{"compound": "orthorhombic Ti4PtAg", "space_group": "Cmmm", "method": "DFT (PBEsol)", "lowest Γ-point phonon frequency excluding acoustic modes (imaginary reported as negative) [cm-1]": 74.94}
{"compound": "orthorhombic NbRuIrCo", "space_group": "Pmmm", "system": "at 3 GPa", "method": "HISS", "lowest Γ-point phonon frequency excluding acoustic modes (imaginary reported as negative) [cm-1]": 164.3}
{"compound": "rhombohedral Sc3InYN5", "space_group": "R3m", "method": "r2SCAN meta-GGA", "lowest Γ-point phonon frequency excluding acoustic modes (imaginary reported as negative) [cm-1]": 90.98, "directionally averaged lattice thermal conductivity κL at 300 K [W/m-K]": 10.51, "phonon thermal conductivity κph in the plane normal to c at 300 K [W/m-K]": 11.88, "lattice thermal conductivity parallel to c (300 K) [W/m-K]": 7.788, "average κL at 300 K (isotopically pure) [W/m-K]": 10.52}
{"compound": "cubic LaAlBr6", "space_group": "Fm-3m", "method": "r2SCAN meta-GGA", "lowest Γ-point phonon frequency excluding acoustic modes (imaginary reported as negative) [cm-1]": -33.37}
{"compound": "ZrPtSe2Te2", "space_group": "P3m1", "system": "+1.5% uniaxial strain along [11-20]", "method": "rVV10", "lowest Γ-point phonon frequency excluding acoustic modes (imaginary reported as negative) [cm-1]": 27.34}
{"compound": "rhombohedral Cs3Au3P2", "space_group": "R-3m", "system": "+0.75% uniaxial strain along [11-20]", "method": "DFT (PBEsol)", "lowest Γ-point phonon frequency excluding acoustic modes (imaginary reported as negative) [cm-1]": 33.69}
{"compound": "tetragonal MgZnPb2As4", "space_group": "I-4", "method": "PBEsol+D3(BJ)", "lowest Γ-point phonon frequency excluding acoustic modes (imaginary reported as negative) [cm-1]": 32.10}
{"compound": "Zn5TeSe4", "space_group": "Immm", "method": "MACE-MPA-0 (machine-learned potential)", "lowest Γ-point phonon frequency excluding acoustic modes (imaginary reported as negative) [cm-1]": -38.21}
{"compound": "Pb3Si5Ge8", "space_group": "R3m", "method": "r2SCAN meta-GGA", "remark": "metallic, and in good metals electrons carry most of the heat; the lattice part leaves out scattering by electrons, so may be too high", "lowest Γ-point phonon frequency excluding acoustic modes (imaginary reported as negative) [cm-1]": 23.23, "directionally averaged lattice thermal conductivity κL at 300 K [W/m-K]": 11.10, "phonon thermal conductivity κph in the plane normal to c at 300 K [W/m-K]": 13.99, "average κL at 300 K (isotopically pure) [W/m-K]": 12.19}
{"compound": "orthorhombic TiTaNi2Al4", "space_group": "Pmm2", "method": "DFT (PBEsol)", "lowest Γ-point phonon frequency excluding acoustic modes (imaginary reported as negative) [cm-1]": 59.58}
{"compound": "rhombohedral Sc2Mn3Fe", "space_group": "R-3m", "method": "SevenNet-0 (machine-learned potential)", "lowest Γ-point phonon frequency excluding acoustic modes (imaginary reported as negative) [cm-1]": 134.2}
{"compound": "rhombohedral Mg2Pb3S4Se", "space_group": "R3m", "method": "r2SCAN meta-GGA", "lowest Γ-point phonon frequency excluding acoustic modes (imaginary reported as negative) [cm-1]": -25.36}